First-principles data

| compound | space group | case | theory | remark | result |
|---|---|---|---|---|---|
| C14H10O4S2 | C2/c, monoclinic | - | r2SCAN+rVV10 | - | electron mass (along b) 1.5 m_e; electron mass (at 6° from [10−1]) 5.5 m_e; electron mass (at 3° from [101]) 32 m_e |
| Br3Cs2FPb | Immm, orthorhombic | - | r2SCAN+rVV10 | - | energy above hull 63 meV/atom; cohesive energy 3.35 eV/atom; density 4.63 g/cm³; formation energy with spin-orbit coupling -1.875 eV/atom |
| C3CrSiTa | P3m1, trigonal | - | PET-OMat-S (machine-learned potential) | - | shear modulus (Hill average) 74.62 GPa; Young's modulus (Hill average) 193.6 GPa; elastic constant C11 342.1 GPa; elastic constant C12 123.1 GPa; elastic constant C13 81.13 GPa; elastic constant C33 220.9 GPa |
| Ni9SiSb2 | P4/mmm | neutral Ni-on-Sb antisite, 48-atom cell | r2SCAN-L | - | density of states within about 0.4 eV of the Fermi level 0.815 states/eV per atom; spin polarisation near the Fermi level -5.93 %; net spin moment of the cell 0.787 μB; largest spin moment on one atom 0.559 μB |
| HfO8Ti2Zr | P422, tetragonal | - | LAK | - | computed smallest direct gap 3.574 eV |
| Y6NiSe3S2 | C2/m | - | r2SCAN | - | states at the Fermi level 0.29 per eV per atom |
| B4MoNbW2 | Amm2, orthorhombic | - | r2SCAN | - | electrons per atom (filled shells, B 2p) 2.5; band centre from the Fermi level (filled shells, B 2p) -5.58 eV |
| Ag2CaTe2 | P-3m1, trigonal | - | r2SCAN with spin–orbit coupling | - | valence split off energy 0.66 eV; valence spin splitting 0.00 meV; valence spin splitting coefficient α 0.00 eV Å; conduction spin splitting 0.00 meV; conduction spin splitting coefficient α 0.00 eV Å |
| Ba2BiS5Sb | Cmc2_1, orthorhombic | hole carriers | r2SCAN with spin–orbit coupling | The undoped crystal's own electrons and holes change the coefficient by 10 μV/K or more up to 10²⁰ per cm³ at 300 K, up to 10²⁰ at 600 K and up to 10²⁰ at 900 K, and the second set's often at heavier doping and lower temperature too. Those values hang on the gap, and on giving electrons and holes the same relaxation time. r2SCAN can close a real gap. HSE06 gives these bands a gap of 0.22 eV | highest power factor over relaxation time (with a coefficient of at least 100 microvolt per K, 900 K) 13 ×10¹⁰ W/(m K² s) |
| In2Li2SeTe3 | C2, monoclinic | - | r2SCAN+rVV10 | - | electron mass (at 15° from [10−1]) 0.23 m_e; electron mass (along b) 0.26 m_e; electron mass (at 29° from [101]) 0.31 m_e |
| Al3As2CuSe2 | P-4m2, tetragonal | - | r2SCAN with spin–orbit coupling | The undoped crystal's own electrons and holes change the coefficient by 10 μV/K or more up to 10¹⁸ per cm³ at 900 K, and the second set's often at heavier doping and lower temperature too. Those values hang on the gap, and on giving electrons and holes the same relaxation time. r2SCAN usually makes a gap too narrow. HSE06 gives these bands a gap of 1.97 eV | undoped conductivity over relaxation time (900 K) 0.0032 ×10¹⁸ per Ω m s |
| film of amorphous Al0.6Ga0.4O1.5 on SiGe3 | - | - | r2SCAN | a learned potential made the glass; this method failed its lab check | insulator density 3.702 g/cm³; insulator's optical permittivity 2.876 |